r2SCAN run on BaScSe2F in P4/mmm, at 300 K finished: phononic part of the thermal conductivity = 4.8 W m-1 K-1, lattice thermal conductivity κ_l in the absence of isotopic disorder = 4.8 W m-1 K-1, lattice thermal conductivity including grain-boundary scattering (100 nm grains) = 4.0 W m-1 K-1, thermal diffusivity of the lattice = 2.9 mm²/s, volumetric heat capacity at constant volume = 1.63 MJ/(m³ K), heat-capacity-weighted relative anharmonic linewidth (% of phonon frequency) = 2.2